Simulation summary

compound & space group & theory & enthalpy of mixing ΔH$_{mix}$ from the P$\bar{6}$m2 end members K$_{6}$AsBi and Rb$_{6}$AsBi [meV per atom] \\
\hline
AsBiK$_{5}$Rb & P$\bar{6}$m2 & r2SCAN & 19.31 \\